At the hybrid DFT (HSE06) level, Co2LuY3Mg3 (No. 6) shows a conventional cell volume (Z = 1) of 212.8 Å³.

According to MACE-MPA-0 (machine-learned potential), PdRu3Zr2Si3 (No. 38) has a unit-cell volume of 276.7 Å³, a number of formula units Z of 2 and a volume per atom of 15.37 Å³.

At the DFT (r2SCAN) level, CaNiMn4N4 (P21/m) shows a unit cell volume of 234.8 Å³ and a number of formula units Z of 2.

According to DFT (r2SCAN), Pb4C3Ge (No. 156) has a conventional cell volume (8 atoms) of 173.0 Å³.